Simulation summary

r²SCAN gives KYbSiS$_{4}$ (space group P2$_{1}$) a K RMS displacement per axis at 0 K of 0.072 angstrom, an Yb RMS displacement per axis at 0 K of 0.037 angstrom, a Si RMS displacement per axis at 0 K of 0.050 angstrom and a S RMS displacement per axis at 0 K of 0.056 angstrom. r²SCAN predicts that Sr3Au2 (space group R-3) has a Sr RMS displacement per axis at 0 K of 0.049 angstrom and an Au RMS displacement per axis at 0 K of 0.044 angstrom. r²SCAN gives L12 TiZn3 (space group Pm-3m) a Ti RMS displacement per axis at 0 K of 0.042 angstrom and a Zn RMS displacement per axis at 0 K of 0.045 angstrom. r2SCAN+rVV10 predicts that SrLaAgS$_{3}$ (space group Pnma) has an Ag RMS displacement per axis at 0 K of 0.045 angstrom, a Sr RMS displacement per axis at 0 K of 0.046 angstrom, a La RMS displacement per axis at 0 K of 0.037 angstrom and a S RMS displacement per axis at 0 K of 0.053 angstrom. r2SCAN+rVV10 gives RbLaSeS (space group R3m) a Rb RMS displacement per axis at 0 K of 0.052 angstrom, a La RMS displacement per axis at 0 K of 0.037 angstrom, a Se RMS displacement per axis at 0 K of 0.045 angstrom and a S RMS displacement per axis at 0 K of 0.055 angstrom. r²SCAN gives ThMn2Ge2 (space group I4/mmm) a Th RMS displacement per axis at 0 K of 0.029 angstrom, a Mn RMS displacement per axis at 0 K of 0.044 angstrom and a Ge RMS displacement per axis at 0 K of 0.040 angstrom. r²SCAN gives BaPd (space group Cmcm) a Ba RMS displacement per axis at 0 K of 0.044 angstrom and a Pd RMS displacement per axis at 0 K of 0.050 angstrom. r²SCAN predicts that MgCd$_{2}$S$_{3}$ (space group Cmc2$_{1}$) has a Mg RMS displacement per axis at 0 K of 0.060 angstrom, a Cd RMS displacement per axis at 0 K of 0.046 angstrom and a S RMS displacement per axis at 0 K of 0.054 angstrom. r²SCAN gives Ba$_{2}$NdRuO$_{6}$ (space group C2/m) a Ba RMS displacement per axis at 0 K of 0.039 angstrom, a Nd RMS displacement per axis at 0 K of 0.030 angstrom, a Ru RMS displacement per axis at 0 K of 0.029 angstrom and an O RMS displacement per axis at 0 K of 0.064 angstrom. r²SCAN gives Al2SiO5 (space group Pnnm) an Al RMS displacement per axis at 0 K of 0.043 angstrom, a Si RMS displacement per axis at 0 K of 0.038 angstrom and an O RMS displacement per axis at 0 K of 0.051 angstrom. r²SCAN gives Mg$_{3}$SbN (space group Pm$\bar{3}$m) a Mg RMS displacement per axis at 0 K of 0.057 angstrom, a Sb RMS displacement per axis at 0 K of 0.036 angstrom and a N RMS displacement per axis at 0 K of 0.056 angstrom. r²SCAN predicts that LaNi$_{2}$Si$_{2}$ (space group I4/mmm) has a La RMS displacement per axis at 0 K of 0.033 angstrom, a Ni RMS displacement per axis at 0 K of 0.047 angstrom and a Si RMS displacement per axis at 0 K of 0.050 angstrom. r²SCAN predicts that MgZn2-type HoRe$_{2}$ has a Ho RMS displacement per axis at 0 K of 0.030 angstrom and a Re RMS displacement per axis at 0 K of 0.028 angstrom. r²SCAN predicts that Sr$_{2}$RhF$_{7}$ (space group P2$_{1}$/c) has a Sr RMS displacement per axis at 0 K of 0.043 angstrom, a Rh RMS displacement per axis at 0 K of 0.035 angstrom and a F RMS displacement per axis at 0 K of 0.065 angstrom. r²SCAN gives 2H-YCuO$_{2}$ an Y RMS displacement per axis at 0 K of 0.038 angstrom, a Cu RMS displacement per axis at 0 K of 0.050 angstrom and an O RMS displacement per axis at 0 K of 0.055 angstrom. r²SCAN gives Na$_{2}$BeSe$_{2}$ (space group Ibam) a Na RMS displacement per axis at 0 K of 0.074 angstrom, a Be RMS displacement per axis at 0 K of 0.072 angstrom and a Se RMS displacement per axis at 0 K of 0.046 angstrom. r2SCAN+rVV10 gives Ba2SrBi2 (space group Cmc21) a Ba RMS displacement per axis at 0 K of 0.047 angstrom, a Sr RMS displacement per axis at 0 K of 0.047 angstrom and a Bi RMS displacement per axis at 0 K of 0.041 angstrom. r²SCAN gives Na3Mg2P5O16 (space group P2/c) a Na RMS displacement per axis at 0 K of 0.069 angstrom, a Mg RMS displacement per axis at 0 K of 0.052 angstrom, a P RMS displacement per axis at 0 K of 0.042 angstrom and an O RMS displacement per axis at 0 K of 0.060 angstrom. r2SCAN+U gives cesium hexabromouranate(IV) (space group Fm-3m) a Cs RMS displacement per axis at 0 K of 0.059 angstrom, a U RMS displacement per axis at 0 K of 0.038 angstrom and a Br RMS displacement per axis at 0 K of 0.062 angstrom. r²SCAN predicts that Bi2O2Se (space group I4/mmm) has a Bi RMS displacement per axis at 0 K of 0.035 angstrom, an O RMS displacement per axis at 0 K of 0.057 angstrom and a Se RMS displacement per axis at 0 K of 0.051 angstrom. r²SCAN gives TiNiGe half-Heusler a Ti RMS displacement per axis at 0 K of 0.039 angstrom, a Ni RMS displacement per axis at 0 K of 0.038 angstrom and a Ge RMS displacement per axis at 0 K of 0.036 angstrom. r²SCAN predicts that PdSeO$_{4}$ (space group C2/c) has a Pd RMS displacement per axis at 0 K of 0.038 angstrom, a Se RMS displacement per axis at 0 K of 0.038 angstrom and an O RMS displacement per axis at 0 K of 0.064 angstrom. r2SCAN+rVV10 predicts that ThTe$_{2}$I$_{2}$ (space group C2/m) has a Th RMS displacement per axis at 0 K of 0.034 angstrom, a Te RMS displacement per axis at 0 K of 0.046 angstrom and an I RMS displacement per axis at 0 K of 0.046 angstrom.